Simulation summary

lithium copper indium sulfide LiCuIn2S4 (space group I-4) / r²SCAN / electron density-of-states effective mass: 0.20 m_e / effective density of states at the conduction band edge at room temperature: 2.3e+18 per cm³ / energy of the next conduction band above the lowest one: 1.54 eV / effective mass of a hole (m*h): 1.5 m_e / valence band DOS mass: 4.2 m_e / 300 K effective density of valence-band states NV: 2.1e+20 per cm³